Calculations on Fe2V2O7 (space group C2/m) with hybrid DFT (HSE06) yield a sizes of the largest moments within atomic spheres (Fe) of 3.46 μB.
With hybrid DFT (HSE06), we obtain for Ni2O(PO4) (space group Pnma) a sizes of the largest moments within atomic spheres (Ni) of 1.66 μB and a sizes of the largest moments within atomic spheres (O) of 0.13 μB.
With hybrid DFT (HSE06), we obtain for Na2PbNiCl6 (space group R3) a sizes of the largest moments within atomic spheres (Ni) of 1.70 μB.
Calculations on Ba3MnTi2O8 (space group P-3m1) with hybrid DFT (HSE06) yield a sizes of the largest moments within atomic spheres (Mn) of 4.27 μB.